Computed values

PBE gives the neutral indium vacancy in InTl5Y2 (space group I4/mmm, No. 139) (32-site supercell) an average nearest-neighbor outward relaxation at the defect site of -0.046 Å and a largest displacement of a host atom of 0.117 Å.

r2SCAN+D3(BJ) predicts that the neutral tungsten vacancy (site 3 of 3) in W3TaS8 (space group Pmm2, No. 25) (24-site supercell) has an average nearest-neighbor outward relaxation at the defect site of 0.038 Å and a largest displacement of a host atom of 0.103 Å.

PBEsol predicts that neutral aluminum on the arsenic site (next to 1 Al and 3 In) in ordered In0.5Al0.5As (space group R3m, No. 160) (32-site supercell) has an average nearest-neighbor outward relaxation at the defect site of 0.038 Å and a largest displacement of a host atom of 0.193 Å.

PBE predicts that the neutral phosphorus vacancy in CoNb4P (space group P4/mcc, No. 124) (24-site supercell) has an average nearest-neighbor outward relaxation at the defect site of -0.031 Å and a largest displacement of a host atom of 0.162 Å.

LDA predicts that the neutral hafnium vacancy (site 3 of 3) in Hf5CN4 (space group R-3m, No. 166) (30-site supercell) has an average nearest-neighbor outward relaxation at the defect site of 0.072 Å and a largest displacement of a host atom of 0.073 Å.

PBE predicts that the neutral lead vacancy (next to 4 Ge) in Pb3Ge2Si (space group P3m1, No. 156) (24-site supercell) has an average nearest-neighbor outward relaxation at the defect site of -0.905 Å and a largest displacement of a host atom of 3.146 Å.

PBEsol predicts that neutral silicon on the palladium site in PdPtCo2Si4 (space group Pm, No. 6) (32-site supercell) has an average nearest-neighbor outward relaxation at the defect site of 0.002 Å and a largest displacement of a host atom of 0.138 Å.

r2SCAN gives a neutral As vacancy (site 5 of 5) in InAl5PAs5 (space group Cm) (36-atom cell) an average nearest-neighbor outward relaxation at the defect site of -0.183 Å and a largest displacement of a host atom of 0.933 Å.

PBEsol predicts that a neutral S vacancy in Zn2STe (space group R3m) (28-atom cell) has an average nearest-neighbor outward relaxation at the defect site of 0.057 Å and a largest displacement of a host atom of 0.781 Å.

PBE predicts that neutral molybdenum on the zirconium site in MoZrLi2O6 (space group R3, No. 146) (40-site supercell) has an average nearest-neighbor outward relaxation at the defect site of -0.132 Å and a largest displacement of a host atom of 0.154 Å.

PBEsol predicts that a neutral Ni vacancy (6-fold site) in Ni3S4 (space group Fd-3m) (28-atom cell) has an average nearest-neighbor outward relaxation at the defect site of -0.041 Å and a largest displacement of a host atom of 0.144 Å.

PBE+D3(BJ) predicts that the neutral sulfur vacancy (site 2 of 3) in TiHf2S6 (space group P-3m1, No. 164) (36-site supercell) has an average nearest-neighbor outward relaxation at the defect site of 0.266 Å and a largest displacement of a host atom of 0.271 Å.

PBE gives the neutral nitrogen vacancy (site 5 of 6) in Ga5InN6 (space group P3m1, No. 156) (36-site supercell) an average nearest-neighbor outward relaxation at the defect site of -0.038 Å and a largest displacement of a host atom of 0.092 Å.

PBE predicts that neutral potassium on the rubidium site in ordered Rb0.5K0.5H (space group R-3m, No. 166) (28-site supercell) has an average nearest-neighbor outward relaxation at the defect site of -0.074 Å and a largest displacement of a host atom of 0.074 Å.

LDA gives the neutral titanium vacancy in AlMoTiC (space group P-6m2, No. 187) (32-site supercell) an average nearest-neighbor outward relaxation at the defect site of -0.016 Å and a largest displacement of a host atom of 0.102 Å.

r2SCAN gives a neutral P-on-B antisite in GaBP2 (space group R3m) (28-atom cell) an average nearest-neighbor outward relaxation at the defect site of 0.271 Å and a largest displacement of a host atom of 0.375 Å.